DFT results

Compound	Space group	System	Method	Static dielectric constant	measured
Na2AgPO4	I-42m	-	r²SCAN	5.7	-
BeCd3S4	P-43m	-0.5% biaxial strain in the (001) plane	BLYP+D3(BJ)	9.3	-
AgReO4	I-4	-	PBEsol	3.5	-
Ga<sub>2</sub>CaO<sub>4</sub>	Fd-3m	-	PBEsol	11.6	Ga2CaO4 (phase not stated): static permittivity = 10.6 (ceramic, microwave frequency, sintered at 1275 C)
Gd<sub>2</sub>Te<sub>4</sub>O<sub>11</sub>	C2/c	-	r2SCAN and HSE06	21.7	-
ZnSr<sub>2</sub>AsN	P2<sub>1</sub>/m	-	r²SCAN	16.7	-
AlGa2N3	Cmc21	-	PBEsol	9.7	-
Mo<sub>2</sub>TiSr<sub>3</sub>O<sub>9</sub>	C2	-	r2SCAN+U and PBEsol+U	41.2	-